Simulation summary

compound & space group & method & remark & magnetic moment [μB per formula unit] \\
\hline
Fe2Li6CuAg & Cm & DFT-LDA & another spin order may be lower & 4.90 \\
MoNb₂ZrS₈ & No. 156 & rVV10 & doubtful: two programs disagree under rVV10; another spin order may be lower & 1.11 \\
Sn₅Ni₅Zr₄Sc & No. 160 & DFT (PBE) & - & 0.00 \\
HgRhSiO4(OH) & Pnma & DFT (PBEsol) & - & 0.00 \\